Computed values

compound; symmetry; theory; remark; result
Bi2MgVO6; #14; r2SCAN+U; -; magnetic polarization J 0.096 T
lanthanum scandate (100) (Pnma) on a barium titanate (010) (Amm2) substrate; -; r2SCAN+rVV10; -; "separation work 2.75 J m-2; shortest film–substrate distance 2.02 Å; potential step due to the interface dipole -0.04 eV"
MnPd7; P-6m2; r2SCAN; -; "D_calc 11.07 g/cm3; E_coh 4.16 eV/atom; N(EF) 1.051 per eV per atom"
TiV3O8; P1; r2SCAN+U; -; "single-crystal elastic constant C11 250 GPa; single-crystal elastic constant C12 109 GPa; single-crystal elastic constant C13 121 GPa; single-crystal elastic constant C22 249 GPa; single-crystal elastic constant C23 154 GPa; single-crystal elastic constant C33 269 GPa"
Na2In2S3Te; #5; SevenNet-0+D3(BJ) (machine-learned potential); "doubtful: it relaxed to a cell whose proportions differ from the given one's by over 8%; without LO-TO splitting"; highest optical phonon frequency at Γ 301 cm⁻¹
MgHf2O5; #63; HSE06; -; calculated energy gap 6.44 eV
CsMnCl3; #221; GAM; -; net magnetization 0.00 μB/atom
K2Co3Se4; #69; r2SCAN shifted to the HSE06 gap; -; "a-axis refractive index at 589 nm 3.35; n (E ∥ b, λ = 589 nm) 3.32; refractive index for 589 nm light polarised parallel to the c-axis 2.84"
Fe2CoPb; F-43m; PET-OMat-S (machine-learned potential); -; "longitudinal sound velocity vl (polycrystalline) 3.981 km/s; speed of sound (shear waves, polycrystal) 2.015 km/s; ΘD (elastic) 277.9 K"
Na4Mn3TiS8; R-3m; r2SCAN; -; calculated energy gap 0.00 eV
Hf5Te4(100) (I4/m) on an iron platinum (100) (P4/mmm) substrate; -; r2SCAN+rVV10; -; "separation work 3.08 J m-2; shortest film–substrate distance 2.64 Å; work function difference (film minus the substrate) -1.35 eV"
BaLa2O4; #63; r2SCAN; -; "phonon contribution to the Helmholtz free energy (T = 50 K) 41 meV/atom; phonon contribution to the Helmholtz free energy (T = 100 K) 37 meV/atom; phonon contribution to the Helmholtz free energy (T = 200 K) 22 meV/atom; phonon contribution to the Helmholtz free energy (T = 298 K) -4 meV/atom; phonon contribution to the Helmholtz free energy (T = 600 K) -124 meV/atom; phonon contribution to the Helmholtz free energy (T = 1000 K) -341 meV/atom"
SrCaRhSi; #160; r2SCAN+rVV10; -; "absorption cross section per unit volume of a small sphere in water from 400 to 700 nm 37 μm²/μm³; absorption cross section per unit volume of a small sphere in water from 700 to 1350 nm 7.5 μm²/μm³"
BeFeF5; #62; r2SCAN+U; -; calculated direct band gap 4.38 eV
CaZnOSe; #36; r2SCAN; -; VB1–VB2 splitting 0.31 eV
SrPdCuZn; #160; r2SCAN; -; "interband imaginary permittivity ε″ at 0.5 eV 81; interband imaginary permittivity ε″ at 0.75 eV 49; interband imaginary permittivity ε″ at 1 eV 18; interband imaginary permittivity ε″ at 1.25 eV 8.9; interband imaginary permittivity ε″ at 1.5 eV 5.6; interband imaginary permittivity ε″ at 2 eV 4.8"